Q: What does r2SCAN+rVV10 give for a WC (10-10) (P-6m2)/BaO (100) (Fm-3m) junction (remark: this method failed a lab check: work of separation)?
A: The work of separation per unit area is 0.71 J/m2.

Task: estimate the RPA+ on r2SCAN's orbitals result for Cl_i diffusion in rhombohedral lithium metatantalate (q=+1) (remark: this method missed its lab check).
Answer: energy barrier for migration in three dimensions 1.03 eV

Q: What does PBEsol give for tetragonal AlNaSiTe4 in I-4, no. 82?
A: The CBM effective mass is 2.37 mₑ.

Task: estimate the r2SCAN+rVV10 result for a-(ZrO2)0.614(Ta2O5)0.136(TiO2)0.25 (remark: a learned potential made the glass; this method failed its lab check; its conductivities tend to be low).
Answer: Allen-Feldman thermal conductivity at 300 K 0.935 W/m-K and thermal diffusivity (300 K) 0.380 mm²/s

Task: estimate the r2SCAN+U result for tetragonal MgMnO6W in P42nm, no. 102.
Answer: average volume per atom 10 Å³ per atom

Q: What does LDA give for trigonal Se4TaTe2Ti2 in P3m1, no. 156 (-2% biaxial strain parallel to (0001)) (remark: doubtful: the average over energy may be far from the value at the Fermi level itself, and can even change the other way)?
A: The D(E) averaged from about 0.2 eV below to about 0.2 eV above E_F is 0.849 states/eV per atom.

Q: What does r2SCAN give for tetragonal NSc2 in I41/amd, no. 141?
A: The elastic constant C11 is 234 GPa, the elastic constant C12 is 78.5 GPa, the elastic constant C13 is 69.1 GPa, the elastic constant C33 is 188 GPa, the elastic constant C44 is 95.7 GPa and the elastic constant C66 is 93.3 GPa.

Task: estimate the r2SCAN result for Tl2CuAsO4 in P21.
Answer: number of 6s electrons per thallium atom in filled states 1.8, thallium 6s band centre (filled states only, valence band top at zero) -4.03 eV, number of 6p electrons per thallium atom in filled states 0.7, thallium 6p band centre (filled states only, valence band top at zero) -3.59 eV, number of 3d electrons per copper atom in filled states 9.6 and copper 3d band centre (filled states only, valence band top at zero) -1.29 eV

Task: estimate the r2SCAN result for MgInGe in P-62m.
Answer: reflectivity for light of wavelength 450 nm 73 %, reflectivity for light of wavelength 550 nm 72 %, reflectivity for light of wavelength 633 nm 71 % and reflectivity for light of wavelength 650 nm 72 %

Q: What does r2SCAN+rVV10 give for orthorhombic AtCs3O4 in Imm2, no. 44?
A: The formation energy relative to the convex hull is 33 meV atom⁻¹, the density is 5.54 g/cm3 and the formation energy with SOC is -1.148 eV/atom.

Q: What does r2SCAN give for monoclinic Ca7Mg2N6 in C2/m, no. 12?
A: The Ca RMS displacement per axis at 298 K is 0.100 Å, the Mg RMS displacement per axis at 298 K is 0.084 Å and the N RMS displacement per axis at 298 K is 0.097 Å.

Task: estimate the r2SCAN+rVV10 result for orthorhombic Sb3Sn4Te in Cmmm, no. 65.
Answer: average volume per atom 29 Å³ per atom

Q: What does PBEsol give for SmOsGe3 in I4mm (on the lattice of LaOsGe3)?
A: The magnetic moment per atom is 1.1 μB per atom.

Task: estimate the r2SCAN+U result for orthorhombic LiMnNp2O8 in Cmmm, no. 65.
Answer: magnetic moment per atom 0.0 μB per atom

Q: What does HISS give for monoclinic C20H8Cl4N2 in P21/c, no. 14 (at a pressure of 1 GPa)?
A: The calculated E_g^dir is 0.992 eV.

Task: estimate the HSE06 result for orthorhombic NbRu7 in Cmm2, no. 35.
Answer: average volume per atom 14 Å³ per atom